formula, space group, system, theory, remark, result
defect spinel Zn2Ti3O8, -, "O self-interstitial (O(i)), in the growth that favours it most", r2SCAN with HSE06 band edges, -, formation energy with Fermi level at valence band top (charge +2) 0.38 eV; formation energy with Fermi level at valence band top (charge +1) 1.31 eV; formation energy with Fermi level at valence band top (charge 0) 2.58 eV; formation energy with Fermi level at valence band top (charge -1) 5.76 eV
CuScS2, P3m1, "interstitial Sc, in the growth that favours it most", r2SCAN with HSE06 band edges, further charges may be stable, formation energy with Fermi level at valence band top (charge +3) 0.02 eV; formation energy with Fermi level at valence band top (charge +2) 1.04 eV; formation energy with Fermi level at valence band top (charge +1) 2.72 eV
HfS2, "R-3m, no. 166", "substitutional F on the S site (FS), site 6c at 0 0 0.21, in the growth that favours it most", r2SCAN+rVV10 with HSE06 band edges, -, formation energy with Fermi level at valence band top (charge +1) -0.71 eV; formation energy with Fermi level at valence band top (charge 0) 1.09 eV
Ga5As3S3, "Pmm2, no. 25", "substitutional Ni on the Ga site (NiGa), site 1a at 0 0 0, in the growth that favours it most", r2SCAN with HSE06 band edges, -, formation energy with Fermi level at valence band top (charge +1) 1.34 eV; formation energy with Fermi level at valence band top (charge 0) 1.31 eV; formation energy with Fermi level at valence band top (charge -1) 1.79 eV; formation energy with Fermi level at valence band top (charge -2) 3.12 eV; formation energy with Fermi level at valence band top (charge -3) 5.16 eV
Ca6SnO8, Fm-3m, "interstitial Sn, in the growth that favours it most", r2SCAN with HSE06 band edges, -, formation energy with Fermi level at valence band top (charge +3) -6.23 eV; formation energy with Fermi level at valence band top (charge +2) -4.45 eV; formation energy with Fermi level at valence band top (charge +1) -0.20 eV; formation energy with Fermi level at valence band top (charge 0) 3.66 eV; formation energy with Fermi level at valence band top (charge -1) 8.47 eV
Sb2Te2S, R-3m, "S vacancy, in the growth that favours it most", r2SCAN+rVV10 with HSE06 band edges, -, formation energy with Fermi level at valence band top (charge +2) 0.46 eV; formation energy with Fermi level at valence band top (charge +1) 0.91 eV; formation energy with Fermi level at valence band top (charge 0) 1.37 eV
ordered MgSe0.5S0.5, "R-3m, no. 166", "antisite S on the Se sublattice (SSe), in the growth that favours it most", r2SCAN with HSE06 band edges, -, formation energy with Fermi level at valence band top (charge 0) 0.08 eV
ordered MgTe0.5S0.5, "P3m1, no. 156", "Te monovacancy (VTe), in the growth that favours it most", r2SCAN+rVV10 with HSE06 band edges, further charges may be stable, formation energy with Fermi level at valence band top (charge +2) -0.79 eV; formation energy with Fermi level at valence band top (charge +1) -0.06 eV; formation energy with Fermi level at valence band top (charge 0) 0.93 eV
ordered CdSe0.25S0.75, "Pmn21, no. 31", "antisite S on the Se sublattice (SSe), in the growth that favours it most", r2SCAN+rVV10 with HSE06 band edges, -, formation energy with Fermi level at valence band top (charge +2) 0.77 eV; formation energy with Fermi level at valence band top (charge 0) -0.03 eV
InSbO4, "P21/c, no. 14", "Sb self-interstitial (Sb(i)), in the growth that favours it most", r2SCAN with HSE06 band edges, -, formation energy with Fermi level at valence band top (charge +3) -3.05 eV; formation energy with Fermi level at valence band top (charge +2) -0.52 eV; formation energy with Fermi level at valence band top (charge +1) 2.12 eV; formation energy with Fermi level at valence band top (charge 0) 4.83 eV
ordered In0.5Al0.5As, "R3m, no. 160", "antisite Al on the In sublattice (AlIn), in the growth that favours it most", r2SCAN+rVV10 with HSE06 band edges, -, formation energy with Fermi level at valence band top (charge 0) -0.10 eV
Ag4SiO4, "P42/n, no. 86", "substitutional Cl on the O site (ClO), in equilibrium with the phases into which the crystal would decompose", r2SCAN with HSE06 band edges, further charges may be stable, formation energy with Fermi level at valence band top (charge +1) 1.84 eV; formation energy with Fermi level at valence band top (charge 0) 3.55 eV
T-YTaO4, I41/a, "Ta vacancy, in the growth that favours it most", r2SCAN with HSE06 band edges, -, formation energy with Fermi level at valence band top (charge -5) 18.19 eV
α-Al2O3, "R-3c, no. 167", "interstitial Zn atom (Zn(i)), in the growth that favours it most", r2SCAN with HSE06 band edges, further charges may be stable, formation energy with Fermi level at valence band top (charge +2) -2.67 eV; formation energy with Fermi level at valence band top (charge +1) 4.12 eV; formation energy with Fermi level at valence band top (charge 0) 10.69 eV; formation energy with Fermi level at valence band top (charge -1) 18.45 eV; formation energy with Fermi level at valence band top (charge -2) 26.04 eV; formation energy with Fermi level at valence band top (charge -4) 43.09 eV
Ca5(BO3)3F, "Cm, no. 8", "O self-interstitial (O(i)), in the growth that favours it most", r2SCAN with HSE06 band edges, -, formation energy with Fermi level at valence band top (charge +1) 1.66 eV; formation energy with Fermi level at valence band top (charge 0) 2.44 eV; formation energy with Fermi level at valence band top (charge -1) 4.80 eV; formation energy with Fermi level at valence band top (charge -2) 6.91 eV
BiSbTe3, "R3m, no. 160", "interstitial H atom (H(i)), in the growth that favours it most", r2SCAN+rVV10 with HSE06 band edges, further charges may be stable, formation energy with Fermi level at valence band top (charge +1) 1.22 eV; formation energy with Fermi level at valence band top (charge -1) 2.45 eV